LiAlGe(110) on WSe2(0001) by r2SCAN+rVV10 with HSE06 band edges -> ΔEv (film relative to the substrate) 1.09 eV, ΔEc (film relative to the substrate) 0.000850 eV
rhombohedral NiSbSn (R-3m, #166) by PBEsol+DMFT -> maximum long-time d-shell magnetic moment in the paramagnetic phase 0.056 μB, maximum equal-time d-shell moment 0.959 μB, effective mass enhancement 1.143
monoclinic ordered FrK2I2Br0.5Cl0.5 (Cm, #8) by TM -> electron effective mass m* 0.38 m0
P4/mbm V3B2(110) on R-3m RbNdS2(10-14) by r2SCAN+rVV10 (remark: this method failed a lab check: work of separation) -> ideal work of separation 1.61 J/m^2